{"compound": "TiIr2Ga", "space_group": "I4/mmm", "method": "MS1", "unit cell volume (Z = 2) [Å³]": 113.2, "volume per atom [Å³]": 14.15}
{"compound": "cubic boron phosphide", "method": "r2SCAN+rVV10", "unit cell volume [Å³]": 93.04, "number of formula units Z": 4, "volume per atom [Å³]": 11.63}